Computed values

- B2 AlRu in Pm-3m: r²SCAN unit-cell volume 26.51 Å³, number of atoms in the cell 2, volume per atom 13.26 Å³
- Co3PdGe2Si2 in Pm, monoclinic: SevenNet-l3i5 (machine-learned potential) (remark: doubtful: it relaxed to a cell whose proportions differ from the given one's by over 8%) unit cell volume 106.8 Å³, number of formula units Z 1
- BiSrNa in P-62m, hexagonal: WC cell volume 296.3 Å³, number of atoms in the cell 9, volume per atom 32.93 Å³
- InGa3P2Sb2 in Cmm2: PET-OMat-S (machine-learned potential) cell volume V 427.2 Å³, number of formula units Z 2, volume per atom 26.70 Å³
- Ag2Sr3 in R-3, rhombohedral: r²SCAN cell volume (hexagonal axes) 1611 Å³, number of atoms in the cell 45, volume per atom 35.80 Å³
- CoTaGe in P4/nmm, tetragonal: r²SCAN cell volume V (6 atoms) 83.76 Å³
- Ga3Sr2 in Immm, orthorhombic: r²SCAN volume of the conventional unit cell (10 atoms) 260.8 Å³
- Heusler MnCo2Si in Fm-3m: DFT-LDA cell volume (Z = 4) 166.9 Å³
- ordered Sn0.5Si0.5C in P3m1, trigonal: GGA-PBEsol unit cell volume 156.9 Å³, number of atoms in the cell 12
- Al4MgLi3 in P-4m2, tetragonal: r²SCAN cell volume 134.0 Å³, number of atoms in the cell 8
- SnZrSSe3 in P3m1, trigonal: DFT-LDA conventional cell volume (6 atoms) 142.9 Å³
- TaBa2O4 in I4/mmm, tetragonal: r²SCAN unit cell volume (Z = 2) 224.3 Å³, volume per atom 16.02 Å³
- TiZrSe4 in P-4m2, tetragonal: GGA-PBE volume of the unit cell 137.8 Å³, number of formula units Z 1
- Ga5Dy3O12 garnet: r2SCAN+D3 unit-cell volume 1830 Å³, number of formula units Z 8
- ordered Sn0.375Si0.625 in Amm2, orthorhombic: DFT-LDA conventional cell volume (16 atoms) 384.7 Å³
- BiTlCs2 in Fm-3m, cubic: GGA-PBE cell volume V 775.0 Å³, number of atoms in the cell 16
- GaMgAs in C2, monoclinic: r2SCAN+rVV10 unit cell volume (12 atoms) 266.0 Å³
- h-MnHoO3: PBE0 unit-cell volume 366.0 Å³, number of atoms in the cell 30, volume per atom 12.20 Å³
- Rn in Im-3m: rVV10 conventional cell volume 119.7 Å³, number of atoms in the cell 2, volume per atom 59.84 Å³
- RhRu2 in I4/mmm, tetragonal: HISS unit-cell volume (Z = 2) 78.90 Å³, volume per atom 13.15 Å³
- Zn3Sr3Si2Ge in R32, rhombohedral: HSE cell volume V (hexagonal axes, 27 atoms) 663.7 Å³, volume per atom 24.58 Å³
- Ga26TlAs27 in F-43m, cubic: r2SCANh volume of the unit cell (Z = 4) 4933 Å³, volume per atom 22.84 Å³
- Cd5HgSe2Te4 in P3m1, trigonal: DFT-LDA volume of the conventional unit cell (12 atoms) 379.3 Å³, volume per atom 31.61 Å³
- ordered Ga0.75Al0.25N in Cm, monoclinic: r²SCAN cell volume V (16 atoms) 178.6 Å³